First-principles data

r2SCAN predicts that Pt7ZnBi2P2 (platinum zinc bismuth phosphide) (I4/mmm) has an electrons per atom (filled shells, Pt 5d) of 8.9, a band centre from the Fermi level (filled shells, Pt 5d) of -3.42 eV, an electrons per atom (filled shells, Zn 3d) of 10, a band centre from the Fermi level (filled shells, Zn 3d) of -6.92 eV, an electrons per atom (filled shells, Bi 6s) of 1.9 and a band centre from the Fermi level (filled shells, Bi 6s) of -10.99 eV.
r2SCAN+rVV10 gives Ta3Ir3Bi2 (Cm) a volume of 20.7 Å³/atom.
HSE06 with spin–orbit coupling gives the GaAs/In0.5Ga0.5As0.25P0.75 interface (substrate: GaAs(001)) an electron barrier from the first layer into the second of 0.0444 eV, a hole barrier from the first layer into the second of 0.283 eV, a computed first layer's gap of 1.30 eV and a computed second layer's gap of 1.63 eV.
N12 gives LaPtGa3 (I4mm) a formation energy of -0.89 eV/atom.
SOGGA predicts that the Sc-In compound Sc7In (Fm-3m) (remark: without LO-TO splitting) has a highest zone-center phonon frequency of 232 cm-1.
HSE06 gives fluorine on the tellurium site in CdZnTe2 (cadmium zinc telluride) (R3m) (Wyckoff site 3a, x = 0, y = 0, z = 0.13) a transition level above valence band (+1/-1) of 1.27 eV and a transition level below conduction band (+1/-1) of 0.42 eV.
r2SCAN predicts that the Cu-Au compound Cu5Au (Cmmm) has an elastic constant (C11) of 199 GPa, an elastic constant (C12) of 141 GPa, an elastic constant (C13) of 145 GPa, an elastic constant (C22) of 196 GPa, an elastic constant (C23) of 142 GPa and an elastic constant (C33) of 200 GPa.
r2SCAN gives V4Si (I4/m) a computed band gap of 0.00 eV.